We ran r²SCAN on the Ni-Cu-Ag compound Ni₈CuAg₅ (space group Amm2) and found that its unit-cell volume (28 atoms) is 365.0 Å³ and its volume per atom is 13.04 Å³. We ran r²SCAN on the La-Ni-Ga compound LaNiGa (space group P2₁/c) and found that its unit-cell volume (12 atoms) is 249.1 Å³. When tantalum oxide (Ta₂O₅) (space group P2₁/m) is calculated with PBE+D3(BJ), the unit-cell volume (Z = 2) is 176.5 Å³. When full-Heusler HfNi₂Sn (space group Fm3̄m) is calculated with r2SCAN+rVV10, the conventional cell volume is 238.9 Å³, the number of atoms in the cell is 16 and the volume per atom is 14.93 Å³. We ran r²SCAN on the Li-Eu compound LiEu₂ (space group I4/mmm) and found that its conventional cell volume is 215.1 Å³ and its number of atoms in the cell is 6. When Ag₂O₄S (space group Fd3̄m) is calculated with r²SCAN, the unit-cell volume (56 atoms) is 698.9 Å³ and the volume per atom is 12.48 Å³. When Mn2FeCuSb2 (space group R3m) is calculated with PET-OMat-S (machine-learned potential), the volume of the unit cell (hexagonal axes, 18 atoms) is 319.0 Å³ and the volume per atom is 17.72 Å³. When the Ba-Cd-Tl compound BaCdTl (space group P6₃/mmc) is calculated with r²SCAN, the cell volume V is 201.9 Å³ and the number of formula units Z is 2. When CaBiO2Br (space group Cmcm) is calculated with optB86b-vdW, the cell volume V is 391.6 Å³ and the number of atoms in the cell is 20. When cubic antiperovskite Ba3SbN (space group Pm-3m) is calculated with r²SCAN, the cell volume (5 atoms) is 167.5 Å³ and the volume per atom is 33.50 Å³. When the Mn-Co-Ga compound MnCo₅Ga₂ (space group I4/mmm) is calculated with r²SCAN, the unit-cell volume is 185.8 Å³ and the number of formula units Z is 2. We ran r²SCAN on AgGaP₄SiSn (space group Pc) and found that its unit-cell volume is 342.2 Å³ and its number of atoms in the cell is 16. We ran r2SCAN+U+rVV10 on manganese vanadium oxide (MnVO₄) (space group C2/m) and found that its unit cell volume is 280.8 Å³ and its number of formula units Z is 4. We ran PET-OMat-S (machine-learned potential) on magnesium platinum arsenide (Mg₂Pt₅As₂) (space group P4/mmm) and found that its cell volume V (Z = 1) is 154.8 Å³. When Zr3Nb5Se (space group Cmcm) is calculated with r²SCAN, the cell volume V is 698.4 Å³ and the number of atoms in the cell is 36. When As₂CaSi (space group I4̄2d) is calculated with AM05, the unit cell volume is 377.3 Å³ and the number of atoms in the cell is 16.